We ran r2SCAN meta-GGA on Sc3Pt2Ga in P4/mmm and found that its elastic stiffness constant C11 is 170 GPa, its elastic stiffness constant C12 is 118 GPa, its elastic stiffness constant C13 is 91.1 GPa, its elastic stiffness constant C33 is 156 GPa, its elastic stiffness constant C44 is 61.7 GPa and its elastic stiffness constant C66 is 65.2 GPa.
When NiAu2(CN)8·8H2O in P-1 is calculated with r2SCAN+rVV10, the elastic stiffness constant C11 is 21.8 GPa, the elastic stiffness constant C12 is 13.8 GPa, the elastic stiffness constant C13 is 18.3 GPa, the elastic stiffness constant C22 is 26.9 GPa, the elastic stiffness constant C23 is 17.9 GPa and the elastic stiffness constant C33 is 79.2 GPa.
We ran r2SCAN meta-GGA on CsMoHP2O9 in P2_1/c and found that its elastic stiffness constant C11 is 111 GPa, its elastic stiffness constant C12 is 8.7 GPa, its elastic stiffness constant C13 is 7.8 GPa, its elastic stiffness constant C22 is 32.6 GPa, its elastic stiffness constant C23 is 16.9 GPa and its elastic stiffness constant C33 is 18.1 GPa.
When Nb4W4Mo3 in C2/m is calculated with r2SCAN meta-GGA, the elastic stiffness constant C11 is 377 GPa, the elastic stiffness constant C12 is 181 GPa, the elastic stiffness constant C13 is 200 GPa, the elastic stiffness constant C22 is 383 GPa, the elastic stiffness constant C23 is 195 GPa and the elastic stiffness constant C33 is 358 GPa.
We ran r2SCAN meta-GGA on Pd2Zn3Al in C2/c and found that its elastic stiffness constant C11 is 262 GPa, its elastic stiffness constant C12 is 105 GPa, its elastic stiffness constant C13 is 73.2 GPa, its elastic stiffness constant C22 is 206 GPa, its elastic stiffness constant C23 is 112 GPa and its elastic stiffness constant C33 is 240 GPa.
When Sr2P2O7 in C2/m is calculated with r2SCAN meta-GGA (remark: elastically unstable), the elastic stiffness constant C44 is 42.1 GPa, the elastic stiffness constant C55 is 55.4 GPa, the elastic stiffness constant C66 is 22.6 GPa, the elastic stiffness constant C15 is -21.4 GPa, the elastic stiffness constant C25 is 29.0 GPa and the elastic stiffness constant C35 is 5.5 GPa.
When Ni3Rh2Pt4 in C2/m is calculated with r2SCAN meta-GGA, the elastic stiffness constant C46 is -3.6 GPa.
We ran r2SCAN meta-GGA on NiPtSb4 in P2/m and found that its elastic stiffness constant C11 is 145 GPa, its elastic stiffness constant C12 is 92.4 GPa, its elastic stiffness constant C13 is 66.3 GPa, its elastic stiffness constant C22 is 154 GPa, its elastic stiffness constant C23 is 47.3 GPa and its elastic stiffness constant C33 is 217 GPa.